Simulation summary

- LiURuO₆ (P-31c, No. 163): r2SCAN hole mass (in the ab plane) 6.4 m_e, hole mass (along c) 2.5 m_e